First-principles data

PET-OMAD-S (machine-learned potential) predicts that monoclinic Ca3HfZr2Bi6 (space group C2/m) has a formation energy of -0.6 eV/atom. DFT-r2SCAN gives triclinic Ca2MgAl2Si3O12 (space group P-1) a formation energy of -3.2 eV/atom. DFT-r2SCAN gives Han purple (BaCuSi2O6) (space group I4_1/acd) a formation energy of -2.7 eV/atom. r2SCAN+rVV10 gives Cs2KTlBr6 (space group Fm-3m) a formation energy of -1.5 eV/atom. DFT-r2SCAN predicts that Ca2UHfN4 (space group P2/m) has a formation energy of -1.7 eV/atom. DFT-r2SCAN gives BaMg3Si2 (space group C2/m) a formation energy of -0.3 eV/atom. SCAN+rVV10 gives orthorhombic ordered PbGe0.8Sn0.2 (space group Imm2) (remark: doubtful: it includes the strain energy of another functional's geometry) a formation energy of 0.2 eV/atom. DFT-r2SCAN predicts that orthorhombic CoNb2S4 (space group Pnnm) has a formation energy of -1.2 eV/atom.